Calculated properties

Cu4Al3GaSe2Te6 (P1, No. 1) / DFT (PBEsol) / unit-cell volume 408.3 Å³ / number of formula units Z 1 / volume per atom 25.52 Å³
CdSb-type ZnSb / MACE-MPA-0+D3(BJ) (machine-learned potential) / unit-cell volume (16 atoms) 388.8 Å³ / volume per atom 24.30 Å³
L10 FePd / OFR2 / unit-cell volume (2 atoms) 26.70 Å³
CdFe2Al2O7 (C2/c, No. 15) / PBE+U / unit-cell volume (48 atoms) 647.5 Å³
InAuSb2 (P-4m2, No. 115) / PBEsol+D3(BJ) / unit-cell volume (4 atoms) 121.1 Å³ / volume per atom 30.27 Å³
Zr3Mo3C4 (C2, No. 5) / DFT (PBEsol) / unit-cell volume (20 atoms) 260.8 Å³ / volume per atom 13.04 Å³
BaCoRuSb2 (I-4m2) / DFT (PBEsol) / unit-cell volume (10 atoms) 232.6 Å³
Mg4TiMo3O12 (Cm, No. 8) / r2SCAN meta-GGA / unit-cell volume (Z = 4) 872.8 Å³
TiTe3 (P6_3/mcm, No. 193) / rev-vdW-DF2 / unit-cell volume (Z = 2) 226.8 Å³
NdBrF2 (P2_1/m, No. 11) / r2SCAN+rVV10 / unit-cell volume (8 atoms) 148.0 Å³ / volume per atom 18.50 Å³
Fe5O8 (P2_1/c, No. 14) / r2SCAN+U / unit-cell volume (26 atoms) 262.6 Å³ / volume per atom 10.10 Å³
Hf2BN (Cmcm, No. 63) / r2SCAN meta-GGA / unit-cell volume 196.3 Å³ / number of formula units Z 4 / volume per atom 12.27 Å³
ScBN2 (P-6m2, No. 187) / DFT-LDA / unit-cell volume (Z = 1) 50.08 Å³
double perovskite Sr2FeMoO6 (I4/m, No. 87) / r2SCAN+U / unit-cell volume 246.2 Å³ / number of formula units Z 2
Au2CuSi (Imm2) / r2SCAN meta-GGA / unit-cell volume 132.8 Å³ / number of formula units Z 2
CdZnS2 (F-43m) / DFT (PBE) / unit-cell volume 1469 Å³ / number of formula units Z 16 / volume per atom 22.95 Å³
cubic CsGeBr3 (Pm-3m) / r2SCAN meta-GGA / unit-cell volume 169.2 Å³ / number of formula units Z 1
In2CoNi9 (P4/mmm) / r2SCAN meta-GGA / unit-cell volume (Z = 1) 144.2 Å³ / volume per atom 12.02 Å³
TlAl3P4 (P3m1, No. 156) / B1WC / unit-cell volume 173.2 Å³ / number of atoms in the cell 8 / volume per atom 21.65 Å³
Li2SiS3 (Cmc2_1, No. 36) / r2SCAN meta-GGA / unit-cell volume (Z = 4) 469.7 Å³ / volume per atom 19.57 Å³
Sr2N (R-3m, No. 166) / PET-OMAD-S (machine-learned potential) / unit-cell volume (hexagonal axes) 274.8 Å³ / number of atoms in the cell 9
Nd2SnTe (I4_1/amd, No. 141) / r2SCAN meta-GGA / unit-cell volume 524.2 Å³ / number of formula units Z 4 / volume per atom 32.76 Å³
Y2Sc4AsS5 (P1, No. 1) / HSE06 hybrid DFT / unit-cell volume (12 atoms) 229.9 Å³
Ag3CdIn (P21/m) / r2SCAN meta-GGA / unit-cell volume (Z = 2) 188.9 Å³